Calculated properties

According to HSE06 with r2SCAN's spin-orbit shift, 1L-In2Se3-tet/1L-Bi2Se3 (remark: unreliable, as it has next to no gap) has a theoretical energy gap of In2Se3-tet of 1.50 eV.